{"compound": "C3Se8", "space_group": "P-1", "system": "at 2 GPa", "method": "GLLB-SC", "theoretical band-gap energy [eV]": 1.48}
{"compound": "LuAuSSe", "space_group": "C2/m", "method": "N12-SX", "theoretical band-gap energy [eV]": 1.76}
{"compound": "CaZnSiGeN4", "space_group": "I-4", "system": "+2% biaxial (001) strain at constant perpendicular cell length", "method": "HSE06", "theoretical band-gap energy [eV]": 3.28}
{"compound": "CaCdGe", "space_group": "P-62m", "method": "HSE06", "theoretical band-gap energy [eV]": 0.00}
{"compound": "CaCrF6", "space_group": "R-3", "method": "r2SCAN+rVV10", "theoretical band-gap energy [eV]": 0.68}
{"compound": "C10H8As3O6V", "space_group": "C2", "method": "HISS", "theoretical band-gap energy [eV]": 2.75}
{"compound": "ordered AgGa0.5Al0.5Se2", "space_group": "I-4", "method": "HSE06", "theoretical band-gap energy [eV]": 1.88}
{"compound": "Tl2CdSiTe4", "space_group": "I-42m", "method": "HSE06", "theoretical band-gap energy [eV]": 1.21}